According to MACE-MPA-0 (machine-learned potential), B19 MoPt has a volume of the unit cell (4 atoms) of 60.82 Å³ and a volume per atom of 15.20 Å³. At the PBE0 level, chromium(III) oxide chloride (CrOCl) (space group Pmmn) shows a volume of the unit cell of 107.3 Å³, a number of formula units Z of 2 and a volume per atom of 17.88 Å³. At the MS0 level, AsP₂TeY₄ (space group Cmmm) shows a volume of the unit cell of 398.3 Å³ and a number of formula units Z of 2. At the PBEsol level, KLi₄O₅Ta (space group P-1) shows a volume of the unit cell (22 atoms) of 237.8 Å³. According to r²SCAN, Co₅GaNb₃ (space group P6₃/mcm) has a volume of the unit cell of 485.3 Å³ and a number of atoms in the cell of 36. According to PBEsol, CuMoO₆Sr₃ (space group C2/c) has a volume of the unit cell of 619.6 Å³ and a number of formula units Z of 4. At the PBE level, Co₃MoNiV (space group C2) shows a volume of the unit cell of 141.4 Å³ and a number of atoms in the cell of 12. According to PBE, AlBa₃BiCa₃O₂ (space group P-4m2) has a volume of the unit cell of 280.0 Å³ and a number of formula units Z of 1.